r2SCAN+U, at 300 K with vibrations predicts that rhombohedral Al$_{8}$Mn$_{3}$O$_{18}$ in R$\bar{3}$, rhombohedral has a mean atomic volume at room temperature including lattice vibrations from r2SCAN with a Hubbard U correction of 8.78 Å^3/atom.